1. manganese trifluoride [C2/c]: r²SCAN+rVV10 (remark: the magnetic order is undecided) net magnetic moment 4.0 μB per formula unit
2. Ag1 Cd2 I1 Te2 [Cmc2₁]: r²SCAN net moment per formula unit 0.00 μB
3. Al1 Ge1 O10 Ru2 Sr2 [P2/c]: r²SCAN net moment 0.00 μB/formula unit
4. Cs2LiAcCl6 [Fm-3m]: r²SCAN+rVV10 total magnetic moment 0.00 μB/formula unit
5. Li1 Rh3 [P6̄m2]: r²SCAN (remark: the magnetic order is undecided) total magnetic moment 1.13 μB per formula unit
6. ferrous metasilicate [Pbca]: DFT-LDA (remark: it relaxed far from the starting structure; in its own antiferromagnetic order) magnetic moment 0.00 μB per formula unit
7. Ni2 O1 S1 [R3̄m]: SCAN magnetic moment per formula unit 0.00 μB
8. Hf1 N2 V1 [P3̄m1]: r²SCAN (remark: another spin order may be lower) magnetic moment 1.63 μB/formula unit
9. C2 Cr1 Ti1 [P6₃/mmc]: r²SCAN+rVV10 (remark: the magnetic order is undecided) total spin moment 0.00 μB per formula unit
10. Hf2 Sc3 Se6 [C2/m]: r²SCAN+rVV10 total magnetic moment 0.00 μB per formula unit
11. Ba2 Ir1 O4 [P2/m]: GGA-PBEsol (remark: another spin order may be lower) net magnetic moment 0.78 μB per formula unit
12. ZnNi3O4 [Pm-3m]: r²SCAN (remark: not the ground state) total magnetic moment per formula unit 6.0 μB
13. Sr2GeO4 [P21/c]: HSE magnetic moment per formula unit 0.00 μB
14. Ca1 Cd4 O5 [I4/m]: r²SCAN total spin moment 0.00 μB/formula unit
15. potassium aluminum tetrafluoride [Cmcm]: r²SCAN+rVV10 magnetic moment 0.00 μB/formula unit
16. Mn2 Ni1 O6 Ti1 [R3]: r²SCAN+U total moment μ_tot 6.0 μB per formula unit
17. NdNiSi3 [I4mm]: HSE (remark: another spin order may be lower) total spin moment 3.33 μB/formula unit
18. Co8 Mn3 Si5 [Pm3̄m]: r²SCAN total magnetic moment 17.00 μB/formula unit
19. Mn1 O5 Sc1 Ti1 [Pbca]: r²SCAN+U total spin moment 4.0 μB per formula unit
20. copper germanium telluride [Imm2]: r²SCAN total magnetic moment 0.00 μB per formula unit
21. ScOF [C2/m]: r²SCAN+rVV10 total magnetic moment per formula unit 0.00 μB
22. WPt3 [P63/mmc]: GGA-PBE net magnetic moment 0.00 μB per formula unit
23. Al4 Ni2 Se1 [R3̄m]: r²SCAN (remark: the magnetic order is undecided) total spin moment per formula unit 0.00 μB
24. In1 Mn5 Rh6 [Immm]: r²SCAN magnetic moment 0.00 μB/formula unit
25. Ge1 Ni1 O6 Te1 [P3̄1c]: r²SCAN+U magnetic moment per formula unit 0.00 μB
26. Ba1 Ni1 Sr4 [C2/c]: r²SCAN total spin moment 0.16 μB/formula unit
27. LT-magnesium nickel hydride: r²SCAN magnetic moment per formula unit 0.00 μB
28. In1 Ni2 Ti2 [P4₂/mnm]: r²SCAN magnetic moment 0.00 μB per formula unit
29. Hf1 In1 S5 Sb1 [P2₁/m]: r²SCAN+rVV10 net magnetic moment 0.00 μB/formula unit
30. Co1 Mn1 Nb1 [Imma]: r²SCAN net magnetic moment 0.00 μB per formula unit
31. CoVO3 [Cmcm]: r²SCAN magnetic moment 4.0 μB/formula unit
32. lithium metagermanate [Cc]: r²SCAN net moment per formula unit 0.00 μB